Simulation summary

MACE-MPA-0 (machine-learned potential) run on BaCaTaNbO6 in F-43m, uniaxial ε_[001] = +3%, ε_⊥ = 0 finished: strain energy E_s = 11.18 meV per atom, longitudinal stress in uniaxial tension (+) or compression (−) = 8.242 GPa
GGA-PBEsol run on MgLa2TaO6 in R-3, -2% isotropic strain within the (11-20) plane finished: density of states N(E) averaged over approximately E_F ± 0.2 eV = 0.388 states/eV per atom, strain energy E_s = 9.139 meV per atom, average in-plane stress (tensile positive) = -6.019 GPa
optB86b-vdW run on Mg2CdS2Se in Cmc21, (100) surface, 12.3 Å film (remark: doubtful: it includes the strain energy of another functional's geometry) finished: surface energy per unit area = 0.69 J/m^2
r2SCAN+rVV10 with HSE06 band edges run on MgIn2SnAs4 in I-42m, zinc substitutional on indium, optimal growth conditions for forming the defect finished: defect formation energy of the 0 charge state for E_F at the valence band edge = 1.07 eV, defect formation energy of the -1 charge state for E_F at the valence band edge = 1.10 eV